Computed values

Q: What does DFT (r2SCAN) give for the (100) Nb4CrC4 surface in I4/m?
A: The work function is 3.8 eV.

Task: estimate the DFT (r2SCAN) result for the (10-11) Cu3Ge2Sb surface in P6_3/mmc.
Answer: work function 4.7 eV

Task: estimate the vdW-DF3-opt2 result for the (001) Mo5Al3 surface in I4/mcm (d_slab = 11.1 Å).
Answer: work function 4.6 eV

Q: What does DFT (r2SCAN) give for the (010) Mn5Si surface in C2/m?
A: The work function is 4.4 eV.

Task: estimate the DFT (r2SCAN) result for the (201) surface of TcNi in P4/mmm.
Answer: work function 4.8 eV

Task: estimate the DFT (r2SCAN) result for the (0001) surface plane of ditungsten nitride (W2N) in P6_3/mmc (half a plane of N termination above W).
Answer: work function 5.7 eV

Task: estimate the DFT (r2SCAN) result for the (001) surface of Sc2WMn3 in C2/m (ending in half a plane of Mn over Sc).
Answer: work function 3.0 eV

Task: estimate the DFT (r2SCAN) result for the (100) CuAl2-type Ta2Ni surface (non-spin-polarized).
Answer: work function 3.7 eV

Task: estimate the DFT (r2SCAN) result for the (11-20) TaFeB4 surface in P6/mmm (d_slab = 4.6 Å) (remark: doubtful: the cells may be in different spin or electronic states, so their differences needn't come from the stated change).
Answer: work function 5.0 eV

Q: What does DFT (PBEsol) give for a (11-20) film of GdB2 (about 8 Å thick, with Sc for the outermost Gd)?
A: The work function is 3.7 eV.

Q: What does DFT (PBEsol) give for the (001) RuAl2 surface in Fddd (d_slab = 11.0 Å)?
A: The work function is 4.6 eV.

Q: What does DFT (PBEsol) give for the (10-10) surface of NbV5 in P-3m1 (11.1 Å film)?
A: The work function is 3.9 eV.

Task: estimate the r²SCAN+rVV10 result for a sheet of Ni2TeSe3 in R-3m (2 layers).
Answer: work function 5.0 eV

Task: estimate the DFT (r2SCAN) result for the (01-12) Y2CoRu3 surface in R-3m (half a plane of CoRu termination above Y).
Answer: work function 3.4 eV

Task: estimate the DFT (r2SCAN) result for the (11-20) surface plane of dinickel germanide (Ni2Ge) in P6_3/mmc (Ni2Ge termination above Ni2Ge).
Answer: work function 4.9 eV

Task: estimate the DFT (r2SCAN) result for the (210) Sc2FeRh5B2 surface in P4/mbm (Rh2B2 termination above Rh).
Answer: work function 4.8 eV